Calculations on Zr6MoPd (space group I4/mmm) with DFT-r2SCAN yield a states at the Fermi level per eV per atom of its element (Zr 4d) of 1.00, a states at the Fermi level per eV per atom of its element (Mo 4d) of 0.99 and a states at the Fermi level per eV per atom of its element (Pd 4d) of 0.60.
Calculations on La7Sc (space group Fm-3m) with DFT-r2SCAN yield a net magnetic moment of 0.0 μB per atom.
With DFT-r2SCAN, we obtain for AlS2SeY4 (space group P2/m) a colour CIELAB (L*) of 70, a colour CIELAB (a*) of 3, a colour CIELAB (b*) of 4 and a colour CIELAB (C*) of 5.
Calculations on Fe2Rh5Sn (space group Pbam) with DFT-r2SCAN yield a states at Fermi level with spin-orbit coupling of 0.46 per eV per atom.
With DFT-r2SCAN, we obtain for AuF6Sr2 (space group Cmce) (T = 300 K) a lattice thermal conductivity of 3.1 W/(m K), an isotopically pure lattice thermal conductivity of 3.1 W/(m K), a lattice thermal conductivity in 100 nm grains of 2.2 W/(m K), a lattice thermal diffusivity of 1.3 mm²/s, an isochoric heat capacity of 2.34 MJ/(m³ K) and a heat capacity weighted anharmonic linewidth percent of frequency of 3.7.
With r2SCAN+rVV10, we obtain for MoTe2Se2Br (space group P-1) a mean Bader basin volume (Mo) of 13.9 Å³, a mean Bader basin volume (Te) of 31.6 Å³, a mean Bader basin volume (Se) of 28.0 Å³ and a mean Bader basin volume (Br) of 34.0 Å³.
With DFT-r2SCAN, we obtain for Ba2In3Ge (space group Cm) a resistivity times mean free path along worst axis of 57.1 ×10⁻¹⁶ Ω m².
With DFT-r2SCAN, we obtain for Sc3PbC (space group Pm-3m) a colour CIELAB (L*) of 73, a colour CIELAB (a*) of 1, a colour CIELAB (b*) of 5 and a colour CIELAB (C*) of 5.
With r2SCAN+U, we obtain for FeGaNiO4 (space group Imma) (T = 600 K) a median free path (heat carriers) of 68 nm, a median speed (heat carriers) of 3.9 km/s and a median lifetime (heat carriers) of 13 ps.
With DFT-PBEsol, we obtain for RuIr2Co (space group Pmmm) (spins up-up-down) a mean distance to the nearest neighbour of 2.601 Å.
Calculations on C2Ge3 (space group I-4m2) (at 2 GPa) with MS-B86bl yield a density of states within about 0.2 eV of the Fermi level of 0.290 states/eV per atom.
Calculations on IrSnSr (space group C2/m) with DFT-r2SCAN yield a colour CIELAB (L*) of 75, a colour CIELAB (a*) of 0.00, a colour CIELAB (b*) of 7 and a colour CIELAB (C*) of 7.
With r2SCAN+rVV10, we obtain for CaSO4·2H2O (space group C2/c) a mean electron effective mass of 0.55 electron masses.
Calculations on BPt2Sc (space group P6222) with DFT-r2SCAN yield an electrons per atom (filled shells, Sc 3d) of 1.7, a band centre from the Fermi level (filled shells, Sc 3d) of -2.54 eV, an electrons per atom (filled shells, Pt 5d) of 8.9, a band centre from the Fermi level (filled shells, Pt 5d) of -4.06 eV, an electrons per atom (filled shells, B 2p) of 2.7 and a band centre from the Fermi level (filled shells, B 2p) of -4.83 eV.
With DFT-r2SCAN, we obtain for Ag3Au3Mg10 (space group P-62m) a plasma frequency of 5.11 eV, a rms Fermi velocity of 7.89 ×10⁵ m/s, a resistivity times mean free path of 16.2 ×10⁻¹⁶ Ω m², a lowest plasma frequency of 4.67 eV, a highest plasma frequency of 5.90 eV and a resistivity times mean free path along best axis of 12.8 ×10⁻¹⁶ Ω m².
With DFT-r2SCAN, we obtain for As7Ca2Ni12 (space group P-6) a plasma frequency of 2.54 eV, a rms Fermi velocity of 2.14 ×10⁵ m/s, a resistivity times mean free path of 18.1 ×10⁻¹⁶ Ω m², a lowest plasma frequency of 1.84 eV, a highest plasma frequency of 3.54 eV and a resistivity times mean free path along best axis of 10.2 ×10⁻¹⁶ Ω m².
With DFT-HSE06, we obtain for the Ga–vacancy complex (Ga_Zn–V_O) in indium gallium zinc oxide (space group P2/m) (atomically ordered alloy) a binding energy (positive if they attract) (Fermi level at the valence band's top) of -0.92 eV, a binding energy (positive if they attract) (Fermi level at mid-gap) of -0.92 eV, a binding energy (positive if they attract) (Fermi level at the conduction band's bottom) of -0.24 eV and a binding energy (positive if they attract) (between neutral defects) of -0.24 eV.
Calculations on Sb2SiZr6 (space group P-62m) (temperature: 1800) with PET-MAD yield a difference between the largest and the smallest expansion along the cell's axes, from 300 K to 1800 K, in dynamics under a universal potential of 4.7 10⁻⁶/K.
Calculations on a Cr-for-Zn substitution (Cr_Zn) in AgGaS3Zn (space group Cm) (in the growth environment that most promotes this defect) with r2SCAN with HSE06 band edges yield a formation energy with Fermi level in mid gap of 1.28 eV.
Calculations on CuPd3Pt12 (space group P4/mmm) with DFT-r2SCAN yield a magnetisation of 0.089 T and a spin polarisation at Fermi level of -13 %.
Calculations on barium hexafluorohafnate (space group Cmme) with DFT-r2SCAN yield a hole mass (along a) of 1.3 m_e, a hole mass (along c) of 9.4 m_e and a hole mass (along b) of 24 m_e.
With r2SCAN+rVV10 with HSE06 band edges, we obtain for cubic SrS (100)/orthorhombic MoO3 (100) a valence offset (film less substrate) of 2.68 eV and a conduction offset (film less substrate) of 2.90 eV.
Calculations on the (100) face of Al2Ni3 (space group Fdd2) (6.3 Å thick) with DFT-r2SCAN yield a mean distance to the nearest neighbour of 2.361 Å.
With r2SCAN+rVV10, we obtain for a neutral Se vacancy (V_Se) in Se5Zr (space group Cmcm) (Wyckoff position 8f (0, 0.44, 0.65), in the Se-rich limit) (remark: Another defect let the crystal relax to a form that is 6 meV per atom lower, so the crystal is unstable at 0 K, and these numbers are for the undistorted form) a unrelaxed formation energy of 1.79 eV and a change of net moment of 0.0 μB.
Calculations on MgSi (space group P-1) with DFT-r2SCAN yield a states at the Fermi level per eV per atom of its element (Si 3p) of 0.24.
Calculations on AcC2LiO6 (space group C2/c) with DFT-r2SCAN yield a nearest neighbours (C–O) of 1.27 Å, a nearest neighbours (Li–O) of 1.88 Å and a nearest neighbours (Ac–O) of 2.60 Å.
With DFT-r2SCAN, we obtain for Al2NiTi6 (space group P-62m) an elastic constant (C11) of 234 GPa, an elastic constant (C12) of 94.7 GPa, an elastic constant (C13) of 73.4 GPa, an elastic constant (C33) of 224 GPa and an elastic constant (C44) of 74.7 GPa.
With DFT-HSE06, we obtain for Br5MnTl3 (space group I4/mcm) a calculated band gap of 3.6 eV.
Calculations on AuBiSn (space group F-43m) with DFT-r2SCAN yield a calculated band gap of 0.0 eV.
Calculations on sulvanite-type copper vanadium telluride (temperature: 300) with Boltzmann equation in r2SCAN yield a mean lattice thermal conductivity at 300 K by the Boltzmann equation in r2SCAN of 6.39 W/(m K), a lattice thermal conductivity in its worst direction at 300 K by the Boltzmann equation in r2SCAN of 6.39 W/(m K), a ratio of the best direction's lattice thermal conductivity to the worst's at 300 K by the Boltzmann equation in r2SCAN of 1.00, a mean width of the phonons, as a share of their frequency, at 300 K by the Boltzmann equation in r2SCAN of 0.82 % and a share of the lattice thermal conductivity that is tunnelling between modes at 300 K by the Boltzmann equation in r2SCAN of 0.79 %.
With DFT-r2SCAN, we obtain for Ce5Sn3 (space group I4/mcm) a sizes of spin moments (with spin-orbit coupling, Ce) of 1.34 μB and a net spin moment (with spin-orbit coupling) of 8.78 μB per formula unit.
With HSE06 + SOC, we obtain for p-type conduction in AlBaF6In (space group P3m1) a highest power factor over relaxation time (300 K) of 20 ×10¹⁰ W/(m K² s), a highest power factor over relaxation time (600 K) of 42 ×10¹⁰ W/(m K² s) and a highest power factor over relaxation time (900 K) of 53 ×10¹⁰ W/(m K² s).